Cu2 O7 P1 V1 (P-1) / r2SCAN+U+rVV10 / largest atomic moment: 0.74 μB / magnetisation: 0.00 T / lead of parallel spins over the best other order: -7 meV per magnetic atom